DFT results

compound & symmetry & theory & result \\
\hline
Ca4Nb2O9 & P-1 & DFT (r2SCAN) & electron effective mass along a direction 15° from [1−11] 0.77 m₀; electron effective mass along a direction 10° from [11−1] 1.2 m₀ \\
C12H16Br2 & No. 14 & r²SCAN+rVV10 & electron effective mass along a direction 19° from [101] 0.34 m₀; effective electron mass in the b direction 1.6 m₀ \\
C2H12O4S & No. 14 & r²SCAN+rVV10 & electron effective mass along c 2.6 m₀; effective electron mass in the b direction 2.6 m₀ \\
BaRu2Xe5F22 & No. 69 & DFT (r2SCAN) & electron effective mass along [100] 35 m₀ \\
BaAl2Si2O8 & C2/c & DFT (r2SCAN) & electron mass in a direction 19° away from the perpendicular to the b–c plane 0.45 m₀; electron effective mass me* at 19° from c 0.49 m₀; effective electron mass in the b direction 0.50 m₀ \\
ordered Mg0.75Hg0.25S & No. 31 & DFT (r2SCAN) & electron effective mass along [100] 0.27 m₀; electron effective mass along c 0.31 m₀; effective electron mass in the b direction 0.37 m₀ \\
Ba3LaTa3O12 & No. 160 & DFT (r2SCAN) & electron effective mass in the ab plane 1.4 m₀ \\
Ca2MgF6 & No. 136 & DFT (r2SCAN) & electron effective mass in the ab plane 0.60 m₀; electron effective mass along c 0.61 m₀ \\
CaCuSeF & No. 129 & DFT (r2SCAN) & electron effective mass in the ab plane 0.28 m₀; electron effective mass along c 0.43 m₀ \\
Ba3WN4 & Pmn21 & DFT (r2SCAN) & electron effective mass along c 0.72 m₀; electron effective mass along [100] 0.97 m₀; effective electron mass in the b direction 1.4 m₀ \\
ZnSb2 & No. 14 & r²SCAN+rVV10 & electron effective mass me* at 9° from c 0.12 m₀; electron mass in a direction 9° away from the perpendicular to the b–c plane 0.28 m₀; effective electron mass in the b direction 0.36 m₀ \\
potassium iron(III) pyrophosphate & No. 14 & r²SCAN+U & electron effective mass along a direction 4° from [101] 22 m₀ \\
KCuTe & No. 194 & r²SCAN+rVV10 & electron effective mass in the ab plane 0.12 m₀; electron effective mass along c 0.41 m₀ \\
SmPO4 & P21/c & DFT (r2SCAN) & electron mass in a direction 8° away from the perpendicular to the b–c plane 0.71 m₀; electron effective mass me* at 8° from c 2.7 m₀; effective electron mass in the b direction 3.2 m₀ \\
RbNaAg2Se2 & No. 164 & r²SCAN+rVV10 & electron effective mass in the ab plane 0.077 m₀; electron effective mass along c 0.29 m₀ \\
RbS2IO8 & No. 12 & DFT (r2SCAN) & effective electron mass in the b direction 0.73 m₀; effective mass of electrons at an angle of 5° to the normal of the ab plane 13 m₀ \\
CdAl2SiO6 & No. 15 & DFT (r2SCAN) & electron effective mass perpendicular to the ab plane 0.42 m₀; effective electron mass in the b direction 0.46 m₀; electron effective mass along [100] 0.52 m₀ \\
KCu2TiCl8 & No. 2 & r²SCAN+U+rVV10 & electron effective mass me* at 12° from c 4.3 m₀; effective mass mn* for electrons 13° away from the a axis 6.8 m₀; electron effective mass at 15° from the normal to the ac plane 12 m₀ \\
CaHf15O31 & No. 1 & DFT (r2SCAN) & electron effective mass along [100] 1.5 m₀; effective mass of electrons normal to the (010) plane 6.0 m₀; electron effective mass along c 21 m₀ \\
K3Cr4O12(PO4) & No. 9 & DFT (r2SCAN) & effective electron mass in the b direction 16 m₀; effective mass mn* for electrons 5° away from the a axis 18 m₀; effective mass of electrons at an angle of 5° to the normal of the ab plane 41 m₀ \\
Cs3InCl4 & No. 63 & r²SCAN+rVV10 & effective electron mass in the b direction 0.55 m₀; electron effective mass along c 1.1 m₀; electron effective mass along [100] 1.1 m₀ \\
YCuMgSe3 & No. 11 & DFT (r2SCAN) & electron effective mass along [100] 0.29 m₀; effective electron mass in the b direction 0.39 m₀; electron effective mass perpendicular to the ab plane 1.4 m₀ \\
AsSe2 & No. 12 & r²SCAN+rVV10 & effective electron mass in the b direction 0.19 m₀; electron mass in a direction 17° away from the perpendicular to the b–c plane 0.27 m₀; electron effective mass me* at 17° from c 0.89 m₀ \\
La2WN4 & No. 70 & DFT (r2SCAN) & electron effective mass along [100] 0.30 m₀; effective electron mass in the b direction 0.56 m₀; electron effective mass along c 0.76 m₀ \\